Calculated properties

When Mg3As2 (trimagnesium diarsenide) in Ia-3, cubic is calculated with r2SCAN+rVV10, the ΔHf is -0.78 eV/atom. As measured, it has a formation enthalpy of -421 kJ/mol (cubic).
When Sr3Pt2Sn3 in C2/m, monoclinic is calculated with r2SCAN, the n(Pt 5d) per atom summed over filled states is 9.2, the platinum 5d band centre (filled states only, Fermi level at zero) is -3.37 eV, the n(Sn 5s) per atom summed over filled states is 1.7, the tin 5s band centre (filled states only, Fermi level at zero) is -7.24 eV, the n(Sn 5p) per atom summed over filled states is 3.3 and the tin 5p band centre (filled states only, Fermi level at zero) is -2.19 eV.
We ran r2SCAN+rVV10 on KPHSe3 in C2/m, monoclinic and found that its electron effective mass is 0.37 m0.
We ran r2SCAN on LuAuSn in F-43m and found that its bulk modulus K is 96 GPa.
When Nb4AlSb2 in I4/mcm is calculated with r2SCAN, the shear modulus G is 79.1 GPa, the Young's modulus (Y) is 196 GPa, the Poisson's ratio σ is 0.24, the crystallographic density Dx is 7.75 g/cm3, the B is 125 GPa and the universal anisotropy factor AU is 0.13.
When V2Cr4Ga3N3 in C2/c, monoclinic is calculated with r2SCAN, the net magnetization is 0.00 μB per atom.
We ran r2SCAN with spin–orbit coupling on holes in Sr2MgBiSb in Cmc21 (remark: The undoped crystal's own electrons and holes change the coefficient by 10 μV/K or more up to 10¹⁸ per cm³ at 900 K, and the second set's often at heavier doping and lower temperature too. Those values hang on the gap, and on giving electrons and holes the same relaxation time. r2SCAN usually makes a gap too narrow. HSE06 gives these bands a gap of 0.88 eV) and found that its Seebeck coefficient (1e+18 cm⁻³ doping, 300 K) is 453 μV/K, its Seebeck coefficient (1e+19 cm⁻³ doping, 300 K) is 263 μV/K, its Seebeck coefficient (1e+20 cm⁻³ doping, 300 K) is 112 μV/K and its Seebeck coefficient (1e+21 cm⁻³ doping, 300 K) is 21 μV/K.
We ran r2SCAN on EuPt4In in F-43m, cubic and found that its d(log moment)/d(log volume) is 0.04 and its B is 160 GPa.
We ran r2SCAN+rVV10 on BaI2 (barium diiodide) in P-62m, hexagonal (at 300 K) and found that its lattice contribution to the thermal conductivity parallel to a is 0.37 W/(m K), its lattice thermal conductivity along [010] is 0.37 W/(m K) and its κ_lat (c axis) is 0.47 W/(m K).
We ran r2SCAN on a (60-1)-oriented surface of Fe2Co13 in C2/m, monoclinic and found that its work function φ is 4.88 eV.
When Cu3AsO6 in P-1 is calculated with r2SCAN, the ⟨V_Bader⟩(Cu) is 9.2 Å3, the ⟨V_Bader⟩(As) is 5.9 Å3 and the ⟨V_Bader⟩(O) is 11.3 Å3.
We ran r2SCAN on TiSn9O20 in C2/m, monoclinic (at 600 K) and found that its lattice thermal conductivity κL is 11 W/(m K), its lattice contribution to thermal conductivity in the isotopically pure limit is 11 W/(m K), its κL at 100 nm grain size is 7.7 W/(m K), its lattice thermal diffusivity is 3.5 mm²/s, its CV per unit volume is 3.19 MJ/(m³ K) and its heat-capacity-weighted mean anharmonic linewidth relative to frequency (%) is 2.3.